According to r2SCAN, YScMg in No. 63 has a magnetisation of 0.16 T and a spin polarisation at Fermi level of -8 %. According to r2SCAN, LiAc2IrO6 in No. 14 has a magnetisation of 0.18 T and a spin polarisation at Fermi level of -100 %. According to r2SCAN, Cs2RbFe(CN)6 in No. 14 has a magnetisation of 0.032 T. According to r²SCAN+rVV10, RbSrPuCl6 in No. 163 has a magnetisation of 0.19 T. At the r²SCAN+U level, Ba2V3F12 in No. 2 shows a magnetisation of 0.35 T. According to r²SCAN+rVV10, RbNaTaBr6 in P-31c has a magnetisation of 0.037 T. At the r2SCAN level, MgTi2Se4 in No. 12 shows a magnetisation of 0.16 T and a spin polarisation at Fermi level of 100 %. At the r2SCAN level, NbMo3Fe8 in No. 156 shows a magnetisation of 1.54 T and a spin polarisation at Fermi level of 3 %. According to r2SCAN, C15 ZrZn2 in Fd-3m has a magnetisation of 0.26 T and a spin polarisation at Fermi level of 12 %. Experiment gives it a saturation magnetisation of 0.04 T. According to r2SCAN, NaFeVTe3 in P21/m has a magnetisation of 0.12 T and a spin polarisation at Fermi level of -37 %. According to r2SCAN, Ba3Zn4Sn2 in No. 12 has a magnetisation of 0.030 T and a spin polarisation at Fermi level of 33 %. According to r²SCAN+U+rVV10, TlCrBr3 in No. 221 has a magnetisation of 0.33 T and a spin polarisation at Fermi level of 100 %.